Computed values

HSE06 gives potassium molybdate (No. 164) a theoretical band gap of 6.13 eV.

HSE06 gives Li<sub>8</sub>Ta<sub>2</sub>O<sub>5</sub>F<sub>4</sub> (No. 10) a theoretical band gap of 2.92 eV.

PBE0@PBE gives zinc selenide (+2% (001) biaxial strain, out-of-plane dimension fixed) a theoretical band gap of 2.88 eV. In the lab, unstrained ZnSe (F-43m) shows a band gap of 2.58 eV (298 K).

HSE06 gives potassium tetraselenotungstate (No. 227) a theoretical band gap of 3.07 eV.

HSE06 predicts that ScRhSe (F-43m) has a theoretical band gap of 0.00 eV.

r2SCAN+U gives CuCoMn2O6 (No. 146) a theoretical band gap of 0.00 eV.

HSE06@PBE gives InGaAlSb3 (Imm2) a theoretical band gap of 0.88 eV.

DD-RSH-CAM with spin-orbit coupling predicts that Cd<sub>3</sub>SnSe<sub>5</sub> (No. 1) has a theoretical band gap of 1.76 eV.

HSE06 predicts that In<sub>2</sub>PAs (No. 115) has a theoretical band gap of 0.91 eV.

GW (G₀W₀@PBE) predicts that K<sub>2</sub>TaNbO<sub>6</sub> (No. 225) has a theoretical band gap of 2.93 eV. In experiments on KTa0.5Nb0.5O3 (alloy), the band gap is 3.6 eV.

HSE06 predicts that TlAuI<sub>2</sub> (No. 12) has a theoretical band gap of 3.06 eV.

PBE predicts that LaTh<sub>2</sub> (No. 191) has a theoretical band gap of 0.00 eV.